Rb2PdSSe [Cmc2_1, #36], neutral interstitial H, 30-atom simulation cell / r2SCAN / net magnetic moment of the simulation cell (spin only): 1 μB / maximum local spin moment: 0.247 μB
FeAu4 [I4/mmm, #139] / r2SCAN / Fe local moment: 3.28 μB
Zr4Fe3Al16 [P4/mmm] / r2SCAN / electronic DOS at the Fermi energy: 0.36 per eV per atom
MgNi6Ga8 [R-3, #148], (10-11) slab, 11.2 Å thick film / r2SCAN / WF: 4.6 eV
Ra2YOsO6 [Fm-3m, #225], N-on-O substitution, substituted fraction x = 1/18 / r2SCAN (remark: not the ground state) / net magnetic moment of the simulation cell (spin only): 5.985 μB / maximum local spin moment: 1.557 μB
WNiIr2 [Pmmm, #47] / r2SCAN / electronic DOS at the Fermi energy: 0.84 per eV per atom
FeCoGe4 [Cmmm, #65] / r2SCAN / reflectivity at 450 nm: 50 % / reflectivity at 550 nm: 47 % / reflectivity at 633 nm: 45 % / reflectivity at 650 nm: 45 %
Ru2RhAl [P2/m, #10] / LDA / density of states N(E) averaged over approximately EF ± 0.2 eV: 1.042 states/eV per atom / average Fermi velocity: 3.437 10⁵ m/s